Mg6FeO8 [No. 225] by r2SCAN+U -> theoretical band gap 2.07 eV